crystal & space group & method & real part ε_1 of the complex permittivity for 633 nm light & ε_2 at 633 nm \\
\hline
Fe2Rh3Pd & P4/mmm & r²SCAN & -5.2 & 30 \\